With a learned potential, on a structure that the potential relaxed and DFT didn't, we obtain for NO₄Ti₄ [I4/m] a MLIP-relaxed volume (no DFT relaxation) of 10.03 Å^3/atom, a formation energy from a machine-learning potential on its own relaxed structure without DFT relaxation of -2.692 eV per atom and a MLP-predicted formation energy with respect to competing phases for a structure relaxed by the MLP only, without DFT of 66 meV/atom. Calculations on GeIr₉ [P4/mmm] with a learned potential, on a structure that the potential relaxed and DFT didn't yield a MLIP-relaxed volume (no DFT relaxation) of 14.01 Å^3/atom, a formation energy from a machine-learning potential on its own relaxed structure without DFT relaxation of 0.043 eV per atom and a MLP-predicted formation energy with respect to competing phases for a structure relaxed by the MLP only, without DFT of 110 meV/atom. With a learned potential, on a structure that the potential relaxed and DFT didn't, we obtain for CsAgI2 [Cmcm] a MLIP-relaxed volume (no DFT relaxation) of 39.13 Å^3/atom, a formation energy from a machine-learning potential on its own relaxed structure without DFT relaxation of -1.048 eV per atom and a MLP-predicted formation energy with respect to competing phases for a structure relaxed by the MLP only, without DFT of 9 meV/atom. With a learned potential, on a structure that the potential relaxed and DFT didn't, we obtain for Co₂GaNiSn₂ [Cmmm] a MLIP-relaxed volume (no DFT relaxation) of 15.97 Å^3/atom, a formation energy from a machine-learning potential on its own relaxed structure without DFT relaxation of -0.207 eV per atom and a MLP-predicted formation energy with respect to competing phases for a structure relaxed by the MLP only, without DFT of 59 meV/atom. With a learned potential, on a structure that the potential relaxed and DFT didn't, we obtain for Cd₂GeLi₄Te₂ [P3̄m1] a MLIP-relaxed volume (no DFT relaxation) of 22.57 Å^3/atom, a formation energy from a machine-learning potential on its own relaxed structure without DFT relaxation of -0.703 eV per atom and a MLP-predicted formation energy with respect to competing phases for a structure relaxed by the MLP only, without DFT of 106 meV/atom.